{"compound": "Ag5PTe6", "space_group": "C2/m", "method": "r2SCAN+rVV10", "formation enthalpy [eV/atom]": 0.0}
{"compound": "RbKS5", "space_group": "Cm", "system": "at 4.5 GPa", "method": "HISS", "computed band gap E_g [eV]": 2.6}
{"compound": "trigonal Ba₃CaTe₂O₉", "space_group": "No. 164", "method": "r²SCAN", "avg. Bader vol. (Ba) [Å^3]": 23.4, "avg. Bader vol. (Ca) [Å^3]": 10.9, "avg. Bader vol. (Te) [Å^3]": 10.8, "avg. Bader vol. (O) [Å^3]": 14.2}
{"compound": "MgO", "space_group": "Fm-3m", "system": "Al on Mg's site next to N on O's site", "method": "HSE", "binding energy of the complex (energy released on pairing) for E_F = E_v + E_g/2 [eV]": 0.88, "binding energy of the complex (energy released on pairing) for n-type limit, E_F = E_c [eV]": 0.88, "binding energy of the complex (energy released on pairing) for neutral defects [eV]": 4.98}